First-principles data

LaPt₂Al₃ in P6/mmm, #191 was studied in r2SCAN meta-GGA, where its bulk modulus equals 130 GPa.
Within SevenNet-0 (machine-learned potential), YInF6 in Fm-3m is found to have a bulk modulus of 84 GPa.
Within r2SCAN meta-GGA, hcp technetium is found to have a bulk modulus of 318 GPa. When it is measured, the bulk modulus is 281 GPa.
Within r2SCAN meta-GGA, L21 Co₂MnAl is found to have a bulk modulus of 198 GPa.
Within PET-OMat-S (machine-learned potential), W2IrPt in I4/mmm is found to have a bulk modulus of 300 GPa.
Ti₃NiPt₂Ga₂Al in Amm2, #38 was studied in r2SCAN meta-GGA, where its bulk modulus equals 169 GPa.
SrSn4Se8 in R-3m was studied in r²SCAN+rVV10, where its bulk modulus equals 27 GPa.
Within r2SCAN meta-GGA, La2NiIr in Amm2 is found to have a bulk modulus of 75 GPa.
Ca₂NiC₂ in C2/c, #15 was studied in r2SCAN meta-GGA, where its bulk modulus equals 65 GPa.
chromium antimonate in I-4m2, #119 was studied in r²SCAN+U, where its bulk modulus equals 166 GPa.
Within r2SCAN meta-GGA, potassium monofluorophosphate in Pnma, #62 is found to have a bulk modulus of 32 GPa.
Ca₂PtRhO₆ in C2/m, #12 was studied in r2SCAN meta-GGA, where its bulk modulus equals 173 GPa.
Within MACE-MPA-0 (machine-learned potential), Cu₉Zn₂ in C2/m, #12 is found to have a bulk modulus of 121 GPa.
Ti₅RhPt₂ in P-4m2, #115 was studied in r2SCAN meta-GGA, where its bulk modulus equals 189 GPa.
AlSiO₃ in P-31m, #162 was studied in r2SCAN meta-GGA, where its bulk modulus equals 156 GPa.
Within r2SCAN meta-GGA, ordered HgSe₀.₂₅S₀.₇₅ in P3₁21, #152 is found to have a bulk modulus of 16 GPa.